Computed values

Compound; Symmetry; Case; Functional; Remark; Result; experiment
BaCuV2O7; Pnma, no. 62; -; r2SCAN+U; the magnetic order is undecided; "maximum on-site magnetic moment 0.73 Bohr magnetons; magnetic polarization J 0.07 T; energy of the lowest non-ferromagnetic order relative to the ferromagnetic state 0.0 meV per magnetic atom"; -
Ca10(AsO4)6Se; P-3, no. 147; -; r2SCAN; -; "ω_max 911 cm⁻¹; highest LO phonon frequency at Γ 911 cm⁻¹; average phonon frequency 362 cm⁻¹; Debye temperature from the mean phonon frequency 694 K; largest gap in the phonon spectrum 285 cm⁻¹; zero-point energy 67.2 meV atom⁻¹"; -
BaOs4Sb12 skutterudite; -; (100)-oriented surface; r2SCAN; -; E_surf 0.9 J m⁻²; -
Ga2SiTe; P-3m1, no. 164; -; r2SCAN+rVV10; -; "ρ 4.80 g/cm3; E_hull (compound itself excluded from the hull) 101 meV atom⁻¹; E_coh per atom 3.45 eV/atom; Fermi-level density of states 0.10 per eV per atom"; -
LaMn3; Pm; -; r2SCAN; -; B0 45 GPa; -
BaAg6In4; P-6; -; r2SCAN; -; "interband ε2 at 0.5 eV 107; interband ε2 at 0.75 eV 61; interband ε2 at 1 eV 39; interband ε2 at 1.25 eV 28; interband ε2 at 1.5 eV 19; interband ε2 at 2 eV 10"; -
Hf3Pd12Ga; P4/mmm; -; r2SCAN; -; "R(450 nm) 61 %; R(550 nm) 62 %; R(633 nm) 56 %; R(650 nm) 55 %"; -
Cu10Te4S13; Cm, no. 8; N at the S position, 2a (0.96, 0, 0.22), allowed μi giving the lowest defect ΔHf; r2SCAN with HSE06 band edges; further charges may be stable; defect formation energy of the -1 charge state for EF at the valence band edge 3.90 eV; -
C13H9ClN2O2S; P-1, no. 2; -; r2SCAN+rVV10; -; "average partial charge on carbon by Bader partitioning 0.11 e; average partial charge on hydrogen by Bader partitioning 0.14 e; average partial charge on oxygen by Bader partitioning -1.38 e; average partial charge on nitrogen by Bader partitioning -1.40 e; average partial charge on sulfur by Bader partitioning 3.16 e; average partial charge on chlorine by Bader partitioning -0.26 e"; -
Ti4CrAl3; P4/mmm, no. 123; -; r2SCAN; -; "R(450 nm) 53 %; R(550 nm) 52 %; R(633 nm) 54 %; R(650 nm) 54 %"; -
K3AuO3; P2_1/c, no. 14; -; r2SCAN; -; "mean Bader basin volume V_Bader of K 19.6 Å3; mean Bader basin volume V_Bader of Au 21.3 Å3; mean Bader basin volume V_Bader of O 16.1 Å3"; -
Zr4Os7Ge6; Im-3m, no. 229; (111)-oriented surface; RPBE; on (111), nearest to Os; "RPBE activation energy for N2 dissociation from the gas phase 0.81 eV; transition-state energy ETS for dissociative adsorption of N2 with the RPBE functional 0.81 eV"; -
Cd2MgSTe2; I-4m2, no. 119; -; r2SCAN; -; CBM effective mass 0.16 m0; -
HgZn2O3; Fdd2, no. 43; -; r2SCAN; may be too low, without LO-TO splitting; ω_max 547 cm⁻¹; -
Ba5AsP7; Cm, no. 8; -; PET-OMat-S (machine-learned potential); -; softest optical mode frequency at q = 0 (negative if unstable) 30.06 cm⁻¹; -
Ge2Bi2S5; P-3m1, no. 164; (0001) biaxial strain, ε = +1.2%; rev-vdW-DF2; -; theoretical electronic band gap 0.4 eV; -
TaNb2Te4Se2; P3m1, no. 156; -; r2SCAN+rVV10; -; heat of formation -0.6 eV/atom; -
MnFeRh6; P4/mmm; -; r2SCAN; -; "bare conduction-electron plasma energy Ep 5.16 eV; lowest of the three principal unscreened plasma energies 4.85 eV; energy of the lowest plasmon mode 9.08 eV; LSPR quality factor −ε′/ε″ (λ = 633 nm) 0.72; solar absorptance of an opaque sample 23 %; luminous transmittance T_lum for a 10 nm thin film 12 %"; -
Ta3Rh2Ir; P4/mmm, no. 123; 193Ir Mössbauer resonance; r2SCAN; -; chemical isomer shift of Ir relative to iridium metal 0.94 mm/s; -
Ba2Zn2SiPb; P-6m2, no. 187; -; r2SCAN; -; "lattice parameter a 4.574 Å; cell length c 9.949 Å; ρ 5.903 g/cm3; mean nearest-neighbour (NN) spacing 2.941 Å; minimum first-shell coordination distance d_min of Si 2.641 Å; maximum first-shell Si–neighbour separation r_max 2.641 Å"; -
RbK2Au3P2; R-3m, no. 166; -; r2SCAN with spin–orbit coupling; -; "spin splitting of the valence band 0.00 meV; valence-band spin-splitting coefficient α 0.00 eV Å; spin splitting of the conduction band 0.00 meV; SOC-induced spin-splitting parameter α (conduction band) 0.00 eV Å"; -
InSnSb; P3m1, no. 156; (11-20)-oriented surface, film 10.7 angstroms in thickness; r2SCAN+SOC; -; average DOS within approximately ±0.2 eV of the Fermi level 0.405 states/eV per atom; -
Hf3ZrCN3; I4mm; on the lattice of Hf3TiCN3; r2SCAN; -; average DOS within approximately ±0.2 eV of the Fermi level 0.244 states/eV per atom; -
AlNb(P2O7)2; P2_1, no. 4; -; r2SCAN; -; theoretical lowest direct bandgap 2.83 eV; -
PbCuO2Cl; Cmcm, no. 63; -; r2SCAN+U; -; "Vzz at the O nucleus -10.5 ×10²¹ V/m²; η of the EFG at O 0.04; magnitude of CQ(O) 6.50 MHz; highest nuclear quadrupole resonance frequency of oxygen 1.95 MHz; Vzz at the Cl nucleus -1.60 ×10²¹ V/m²; η of the EFG at Cl 0.57"; -
rhombohedral beta-CuCNS; -; -; HSE06; -; "theoretical widest DOS gap near the Fermi level EF 3.571 eV; theoretical gap between the highest occupied and lowest unoccupied levels 3.571 eV"; optical gap 3.6 eV (β, p-type, absorption edge at 345 nm, diffuse reflectance)
alpha-TiNBr; Pmmn; electrons; r2SCAN with spin–orbit coupling; The undoped crystal's own electrons and holes change the coefficient by 10 μV/K or more up to 10¹⁸ per cm³ at 900 K, and the second set's often at heavier doping and lower temperature too. Those values hang on the gap, and on giving electrons and holes the same relaxation time. r2SCAN usually makes a gap too narrow. HSE06 gives these bands a gap of 1.61 eV; "maximum power factor divided by relaxation time at room temperature 6.7 ×10¹⁰ W/(m K² s); maximum power factor divided by relaxation time at 600 K 12 ×10¹⁰ W/(m K² s); maximum power factor divided by relaxation time at 900 K 17 ×10¹⁰ W/(m K² s)"; -
Co4AuSn5; P4/mmm, no. 123; -; WC; -; "average DOS within approximately ±0.2 eV of the Fermi level 0.778 states/eV per atom; spin polarisation in the vicinity of the Fermi level -36.51 %; largest local magnetic moment (spin contribution) 0.658 Bohr magnetons"; -
KCu2VSe4; Ama2, no. 40; -; r2SCAN; -; "C44 10.0 GPa; C55 7.3 GPa; C66 6.3 GPa"; -
MgAu; Pnma, no. 62; -; r2SCAN; -; B0 92 GPa; -
KCdPdF6; Imma, no. 74; -; r2SCAN; -; "average partial charge on potassium by Bader partitioning 0.92 e; average partial charge on cadmium by Bader partitioning 1.52 e; average partial charge on palladium by Bader partitioning 1.60 e; average partial charge on fluorine by Bader partitioning -0.67 e"; -
Sc2NiCuC; P4/mmm; -; r2SCAN; -; "average partial charge on scandium by Bader partitioning 1.61 e; average partial charge on nickel by Bader partitioning -0.26 e; average partial charge on copper by Bader partitioning -1.27 e; average partial charge on carbon by Bader partitioning -1.70 e"; -